Calculated properties

3R-WS2; rev-vdW-DF2; total spin moment per formula unit: 0.00 μB
ZrTi4Se8 [R-3m, #166]; r2SCAN meta-GGA; total magnetic moment per formula unit: 1.12 μB
NiC2N2SeS [Cm, #8]; r2SCANh (remark: another spin order may be lower); net moment: 2.00 μB/formula unit
Sc2GaTe [R-3m, #166]; r2SCAN+rVV10; magnetic moment: 0.00 μB/formula unit
Mn2CoPb3 [Cmmm]; DFT (PBEsol) (remark: doubtful); total magnetic moment per formula unit: 6.35 μB
CeAu2Ga2 [I4/mmm, #139]; DFT-LDA (remark: doubtful; another spin order may be lower); magnetic moment: 0.70 μB/formula unit
RuCoPt3Al5 [Amm2, #38]; DFT (PBEsol); total magnetic moment per formula unit: 0.24 μB
Co2RuGa4 [P4/mmm, #123]; r2SCAN meta-GGA; total spin moment: 0.38 μB/formula unit
Nb3Cr2In [P-1, #2]; r2SCAN meta-GGA; magnetic moment: 0.03 μB/formula unit
NpZn3As3 [R-3, #148]; r2SCAN meta-GGA; magnetic moment: 4.00 μB per formula unit
Sr3As10P4 [P21/c]; r2SCAN+rVV10; net magnetic moment: 0.00 μB per formula unit
Pu4O4ICl3 [I4mm, #107]; HSE06 hybrid DFT (remark: another spin order may be lower); magnetic moment: 20.00 μB/formula unit
NbReSeTe3 [P3m1, #156]; r2SCAN+rVV10 (remark: doubtful: two programs disagree under rVV10; another spin order may be lower); total magnetic moment: 1.31 μB per formula unit
fergusonite GdNbO4; TASK (remark: other calculations of this phase find no net moment); magnetic moment: 7.00 μB/formula unit
Na2PdP2O7 [Imm2, #44]; r2SCAN+rVV10; total magnetic moment per formula unit: 0.00 μB
Sc4CoCu3 [P4/mmm, #123]; DFT (PBEsol); total magnetic moment per formula unit: 0.33 μB
SrSnBi2 [P4/mmm, #123]; r2SCAN+rVV10; total magnetic moment: 0.00 μB per formula unit
Ag2GaTe3 [Cc, #9]; r2SCAN+rVV10; magnetic moment: 0.00 μB/formula unit
Cu2GeI4 [P-3m1, #164]; r2SCAN meta-GGA; total magnetic moment: 0.00 μB per formula unit
ZnGeC [P-3, #147]; r2SCAN meta-GGA; total magnetic moment: 0.00 μB/formula unit
NdMnB4 [Pbam, #55]; r2SCAN meta-GGA (remark: 4f moments left out); net moment m per formula unit: 0.00 μB
LaY2GaO6 [Cc, #9]; r2SCAN meta-GGA; net magnetic moment: 0.00 μB per formula unit
LaO2 [P-1]; r2SCAN meta-GGA; net magnetic moment: 0.3 μB per formula unit
V2PtGe [P4/mmm]; r2SCAN meta-GGA; total spin moment: 0.00 μB/formula unit
Rb2MnZrS4 [Fddd, #70]; r2SCAN+rVV10; net magnetic moment: 0.00 μB/formula unit
CrRuCo4Al2 [R-3m, #166]; r2SCAN meta-GGA (remark: another spin order may be lower); total magnetic moment: 8.00 μB per formula unit
LiFeV(PO4)2(OH)2 [P1]; r2SCAN+U; magnetic moment per formula unit: 0.00 μB
Hg2Te [P-4m2, #115]; r2SCAN+rVV10; total spin moment: 0.00 μB/formula unit
PuBi [Fm-3m]; DFT (PBEsol) (remark: not the ground state); total magnetic moment: 5.07 μB/formula unit
Tl2PdCl4F2 [I4/mmm, #139]; r2SCAN+rVV10; magnetic moment per formula unit: 0.00 μB
K3CrOF5 [P-1, #2]; r2SCAN+U; total magnetic moment: 0.00 μB per formula unit
Li2BeCl4 [I-4, #82]; r2SCANh; net moment per formula unit: 0.00 μB